compound  space group  theory  remark  result
eta-AuSn$_{4}$  Ccce  DFT (PBEsol)  -  volume of the conventional unit cell (Z = 4) 496.6 Å³
iodide of Millon's base (Hg$_{2}$NI)  -  DFT (PBEsol)  -  conventional cell volume 445.2 Å³; number of formula units Z 4
orthorhombic PtSi  Pnma  PET-MAD-S 1.6 (machine-learned potential)  -  cell volume V 121.3 Å³; number of atoms in the cell 8
hexagonal MnPtGa  P6$_{3}$/mmc  MS0  -  volume of the conventional unit cell 88.38 Å³; number of formula units Z 2; volume per atom 14.73 Å³
SnSi3C2Ge2  Cmm2  DFT (PBE)  -  volume of the conventional unit cell 266.3 Å³; number of formula units Z 2
Ba2TeSe  P4/mmm  DFT (PBEsol)  -  cell volume V (4 atoms) 155.5 Å³; volume per atom 38.88 Å³
4H-Ag  -  SCC-DFTB (tight binding)  -  volume of the unit cell 77.06 Å³; number of atoms in the cell 4
barium zirconium ruthenium oxide Ba$_{2}$ZrRuO$_{6}$  P4/mmm  SevenNet-0 (machine-learned potential)  not the ground state  cell volume (Z = 1) 144.8 Å³
barium lead hafnium oxide Ba$_{4}$PbHf$_{5}$O$_{15}$  P4/mmm  DFT (PBE)  -  unit cell volume 367.1 Å³; number of atoms in the cell 25
Ag-Cu compound AgCu$_{5}$  P4/mmm  r2SCAN meta-GGA  -  unit cell volume 74.74 Å³; number of atoms in the cell 6; volume per atom 12.46 Å³
Pd-Zn compound PdZn$_{5}$  Amm2  r²SCAN+rVV10  -  unit cell volume 164.7 Å³; number of formula units Z 2
hafnium zirconium selenide Hf$_{3}$ZrSe$_{8}$  P$\bar{3}$m1  r²SCAN+rVV10  -  cell volume 303.7 Å³; number of formula units Z 1